r2SCAN predicts that Na₅Ho₄Si₄O₁₆F [I4̄] (temperature: 300 K) has a median group speed of heat-conducting phonon modes of 2.9 km s⁻¹. HSE06 + SOC predicts that holes in trigonal lithium potassium sulfate has a maximum PF/τ at 300 K of 18 ×10¹⁰ W/(m K² s) and a maximum PF/τ at 900 K of 20 ×10¹⁰ W/(m K² s). r2SCAN+rVV10 predicts that Cu₆Mn₁₃Ga₅Te₂₄ [C222] has a shear modulus of 15 GPa and an E of 41 GPa. r2SCAN+rVV10 predicts that Lu₃PdNi₂ [P4/mmm] has a DOS within ~0.2 eV of EF of 0.531 states/eV per atom. r2SCAN gives MoSb₂Se [P2₁/c] a worst-axis resistivity scaling figure of merit ρ0 × λ of 268 ×10⁻¹⁶ Ω m². r2SCAN gives Ru-99 Mossbauer data on Na₃Sc₃RuO₈ [R3̄m] a Ru isomer shift δ (vs. Ru metal) of -0.30 mm/s, a Ru Mössbauer quadrupole coupling constant e²qQ of 1.34 mm/s, a principal EFG component Vzz at the Ru site of 17.3 ×10²¹ V/m² and a Ru quadrupolar asymmetry parameter ηQ of 0.85. r2SCAN+rVV10 gives CaLaLiS₃ [C2/m] a directionally averaged hole effective mass (harmonic mean) of 1.482 mₑ. r2SCAN gives ordered Ta₀.₅Nb₀.₅O₂ [C2/m] a calculated minimum direct band gap of 0.63 eV and a calculated energy gap including spin-orbit interaction of 0.28 eV. r2SCAN predicts that V₂MoZn [P4/mmm] has a shear modulus of 91.2 GPa, an E of 230 GPa, a Poisson's coefficient ν of 0.26, a crystal density of 7.72 g/cm3, a B of 157 GPa and an A^U of 0.17. r2SCAN+rVV10 gives amorphous Ge–Se–S (22 at.% Ge, 13 at.% Se and 65 at.% S) (remark: a learned potential made the glass) a dielectric constant (electronic part) of 4.68 and a static dielectric constant (electronic + ionic) of 5.86. r2SCAN+rVV10 gives KZnP [P6̄m2] a Zn–P nearest-neighbor distance of 2.33 Å and a K–Zn nearest-neighbor distance of 3.44 Å. r2SCAN with HSE06's shift gives amorphous Ge28Sn8Te64 (remark: a learned potential made the glass) a real part of the refractive index at 1550 nm of 4.705. r2SCAN+U gives RbMg4Mn6O15 [Im-3m] (remark: metallic, and in good metals electrons carry most of the heat) a bulk-to-shear modulus ratio of 1.56, a longitudinal wave velocity of 7.34 km s⁻¹, a transverse wave speed cT of 4.32 km s⁻¹, an average sound velocity of 4.78 km s⁻¹, a ΘD of 641 K and a minimal lattice thermal conductivity (k_min) of 1.8 W/m·K. r2SCAN gives ScHf₂P₂ [P4/mbm] an avg. Bader vol. (Sc) of 11.7 Å^3, an avg. Bader vol. (Hf) of 16.0 Å^3 and an avg. Bader vol. (P) of 21.5 Å^3. r2SCAN+rVV10 with HSE06 band edges gives W substituting for Ta (W_{Ta}) in Rb₂CuTaSe₄ [Fddd] an E_ZPL (hole capture, initial charge 0) of 1.51 eV, a reorganization energy for hole capture by the q = 0 defect of 0.23 eV, a mean phonon energy ħω for hole capture at q = 0 of 25 meV, a lower-bound Huang-Rhys factor for capture of a hole by the defect with charge 0 of 9.5, a classical barrier ΔEb for non-radiative hole capture in the 0 charge state of 1.74 eV and a peak emission energy Eem for hole capture at charge 0 (if radiative) of 1.28 eV. r2SCAN gives SrCa3Zn8 [P3m1] a Sr 4d partial density of states at the Fermi level per eV per Sr atom of 0.66, a Ca 3d partial density of states at the Fermi level per eV per Ca atom of 0.54 and a Zn 3d partial density of states at the Fermi level per eV per Zn atom of 0.007. PBEsol predicts that MnNi₆ [C2/m] (in the unit cell of MnFe₆) has a magnetic moment of 0.73 Bohr magnetons per atom. r2SCAN gives Na2ThSnS4 [P2/m] an atomic volume of 24.6 Å^3/atom. PET-OMAD-S (machine-learned potential) predicts that Al₈CuIr₃ [P422] (remark: doubtful: the cell and its end members may not have kept one structure) has an Al₂Cu–Al₂Ir mixing energy (I4/mcm endmembers as reference) of 35.10 meV per atom. r2SCAN + SOC predicts that electrons in CsPbBr3 [P4/mbm] has a maximum PF/τ at 300 K of 1.8 ×10¹⁰ W/(m K² s), a maximum PF/τ at 600 K of 5.5 ×10¹⁰ W/(m K² s) and a maximum PF/τ at 900 K of 12 ×10¹⁰ W/(m K² s). r2SCAN gives Sc₄Zn₃Ge [R3̄m] an imaginary part of the interband dielectric function at 3 eV of 14 and an imaginary part of the interband dielectric function at 5 eV of 9.5. HSE06 predicts that ordered Ta₀.₅Nb₀.₅W [C2/m] has an atomic volume of 16.7 Å^3/atom. r2SCAN gives LiSi₂N₃ [Cmc2₁] a crystal density of 3.01 g/cm3, an E_compound − E_competing phases of -109 meV per atom and a cohesive energy Ec of 5.53 eV atom⁻¹. PBEsol gives Sc₂GeTe [P6₃/mmc] a DOS within ~0.2 eV of EF of 0.236 states/eV per atom. r2SCAN gives Pd3SbAs [C2/m] an avg. Bader vol. (Pd) of 17.4 Å^3, an avg. Bader vol. (Sb) of 20.8 Å^3 and an avg. Bader vol. (As) of 17.3 Å^3. r2SCAN predicts that Zr₄Co₇Sn₄ [R3m] has a shear modulus of 83 GPa and an E of 208 GPa. HSE06 + SOC predicts that mobile electrons in Ag₃BiCd₂O₆ [C2/m] has a maximum PF/τ at 300 K of 2.3 ×10¹⁰ W/(m K² s), a maximum PF/τ at 600 K of 6.4 ×10¹⁰ W/(m K² s) and a maximum PF/τ at 900 K of 12 ×10¹⁰ W/(m K² s). r2SCAN gives Ba₂Pd₆AgGe [C2/m] a principal EFG component Vzz at the Ge site of -13.0 ×10²¹ V/m², a Ge quadrupolar asymmetry parameter ηQ of 0.27, an unsigned quadrupole coupling constant (QCC) of Ge of 61.5 MHz and a max. NQR freq. (Ge) of 10.2 MHz. r2SCAN+U predicts that ZnCoTi(PO4)3 [R3c] (remark: without LO-TO splitting) has a highest Γ-point phonon frequency of 1204 cm-1. AM05 gives Zr₂CuZn₆ [P6/mmm] a DOS within ~0.2 eV of EF of 0.453 states/eV per atom. HSE06 gives ordered K₁.₅Na₀.₅FeO₄ [P3̄m1] a calculated bandgap energy of 3.43 eV. r2SCAN+rVV10 gives K4CrNp3S8 [R-3m] an atomic volume of 25.3 Å^3/atom.